Calculated properties

FeZn2SbO6 (space group R3, No. 146)
functional: r2SCAN+U
energy above hull (E_hull): 21 meV atom⁻¹
ρ: 6.31 g/cc
DFT+SOC formation energy: -1.684 eV per atom

Cr5O2(PO4)2 (space group P-1)
functional: r2SCAN+U
energy above hull (E_hull): 103 meV atom⁻¹
ρ: 3.85 g/cc

C7H7Cl5Ru (space group P-1, No. 2)
functional: r2SCAN+rVV10
energy above hull (E_hull): 158 meV atom⁻¹
energy of cohesion: 4.39 eV per atom
ρ: 2.28 g/cc

LiBS2O8 (space group Pc)
functional: DFT (r2SCAN)
energy above hull (E_hull): 0.0 meV atom⁻¹
energy of cohesion: 4.81 eV per atom
ρ: 2.28 g/cc

AmFeLaKO6 (space group F-43m, No. 216)
functional: r2SCAN+U
energy above hull (E_hull): 127 meV atom⁻¹
ρ: 7.04 g/cc
DFT+SOC formation energy: -2.615 eV per atom

potassium ditelluride (space group P-62m, No. 189)
functional: r2SCAN+rVV10
energy above hull (E_hull): 22 meV atom⁻¹
energy of cohesion: 2.71 eV per atom
ρ: 3.31 g/cc
DFT+SOC formation energy: -0.987 eV per atom

niobium pentafluoride (space group Pmc21, No. 26)
functional: r2SCAN+rVV10
energy above hull (E_hull): 28 meV atom⁻¹
energy of cohesion: 5.20 eV per atom
ρ: 3.20 g/cc
lab value: NbF5 (monoclinic, C2/m): density 3.54 g/cm³ (calculated from X-ray cell)

CdAgNaCl4 (space group Imma, No. 74)
functional: r2SCAN+rVV10
energy above hull (E_hull): 23 meV atom⁻¹
energy of cohesion: 2.95 eV per atom
ρ: 3.72 g/cc

MnCs2ICl6 (space group I4/mmm, No. 139)
functional: r2SCAN+U+rVV10
energy above hull (E_hull): 82 meV atom⁻¹
ρ: 3.32 g/cc
DFT+SOC formation energy: -1.486 eV per atom

PbMgK2 (space group Cmcm, No. 63)
functional: DFT (r2SCAN)
energy above hull (E_hull): 0.0 meV atom⁻¹
energy of cohesion: 1.80 eV per atom
ρ: 3.22 g/cc
DFT+SOC formation energy: -0.260 eV per atom

KYF4 (space group P31)
functional: DFT (r2SCAN)
energy above hull (E_hull): 14 meV atom⁻¹
energy of cohesion: 5.42 eV per atom
ρ: 3.50 g/cc
lab value: KYF4 (phase not stated): density 3.6 g/cm³

LiSm2IrO6 (space group P21/c)
functional: DFT (r2SCAN)
remark: 4f levels left out
energy above hull (E_hull): 0.0 meV atom⁻¹
ρ: 8.43 g/cc
total magnetization excluding 4f moments: 0.00 μB per formula unit
DFT+SOC formation energy: -2.573 eV per atom

Pr2(CN2)3 (space group C2/m)
functional: DFT (r2SCAN)
remark: 4f levels left out
energy above hull (E_hull): 0.0 meV atom⁻¹
ρ: 4.18 g/cc

RuMg2La3O9 (space group P21/c, No. 14)
functional: DFT (r2SCAN)
energy above hull (E_hull): 0.0 meV atom⁻¹
energy of cohesion: 6.13 eV per atom
ρ: 6.34 g/cc

NpInCl5 (space group C2/c, No. 15)
functional: r2SCAN+rVV10
energy above hull (E_hull): 189 meV atom⁻¹
energy of cohesion: 3.84 eV per atom
ρ: 4.20 g/cc
DFT+SOC formation energy: -1.816 eV per atom

Hf6Ag7F31 (space group R-3, No. 148)
functional: DFT (r2SCAN)
energy above hull (E_hull): 0.0 meV atom⁻¹
energy of cohesion: 5.12 eV per atom
ρ: 7.38 g/cc
DFT+SOC formation energy: -3.174 eV per atom

Li5SiP3 (space group Cc, No. 9)
functional: DFT (r2SCAN)
energy above hull (E_hull): 33 meV atom⁻¹
energy of cohesion: 3.22 eV per atom
ρ: 1.68 g/cc

PbLu2At2 (space group P-3m1, No. 164)
functional: r2SCAN+rVV10
energy above hull (E_hull): 6 meV atom⁻¹
ρ: 9.18 g/cc
DFT+SOC formation energy: -0.872 eV per atom
D(EF) with spin-orbit interaction: 0.10 per eV per atom

B4H10 (space group P21/c)
functional: r2SCAN+rVV10
energy above hull (E_hull): 7 meV atom⁻¹
energy of cohesion: 3.52 eV per atom
ρ: 0.78 g/cc
lab value: B4H10 (phase not stated): density 0.7 g/cm³ (solid)

C14H19NO (space group P21, No. 4)
functional: r2SCAN+rVV10
energy above hull (E_hull): 115 meV atom⁻¹
energy of cohesion: 4.72 eV per atom
ρ: 1.24 g/cc

PuCrIn2O8 (space group Cmmm, No. 65)
functional: r2SCAN+U
energy above hull (E_hull): 127 meV atom⁻¹
ρ: 7.33 g/cc

RhKH2F8 (space group P-1, No. 2)
functional: r2SCAN+rVV10
energy above hull (E_hull): 37 meV atom⁻¹
energy of cohesion: 3.46 eV per atom
ρ: 3.12 g/cc